Calculated properties

compound	space group	theory	result
Pt2Ta2HfS10	C2/m	rev-vdW-DF2	cell volume V 597.9 Å³; number of formula units Z 2
NiAs-type NiBi	P63/mmc	MACE-MPA-0 (machine-learned potential)	cell volume V 79.77 Å³; number of atoms in the cell 4
Pt6PdNiGe4	Pm	optPBE-vdW	cell volume V (12 atoms) 190.8 Å³
Cu6PtPdCd4	R-3m	PET-OMat-S (machine-learned potential)	cell volume V (hexagonal axes, 36 atoms) 561.4 Å³